Simulation summary

| Crystal | Symmetry | Functional | Result |
|---|---|---|---|
| U₂Be | P6/mmm, No. 191 | r²SCAN | unit-cell volume (Z = 1) 47.31 Å³ |
| boron monoselenide | R3̄m, No. 166 | r2SCAN+D4 | unit-cell volume (hexagonal axes) 195.7 Å³; number of formula units Z 6 |
| NbRe₃ | P4₂/mmc, No. 131 | GGA-PBEsol | unit-cell volume (8 atoms) 122.6 Å³ |
| MoReIrGe | F4̄3m, No. 216 | OFR2 | unit-cell volume (16 atoms) 235.0 Å³ |